La2NiRh in Fm-3m, #225 was studied in r2SCAN, where its N(EF) equals 0.54 per eV per atom.
Pt14CuGa in Amm2, #38 was studied in r2SCAN, where its N(EF) equals 1.29 per eV per atom.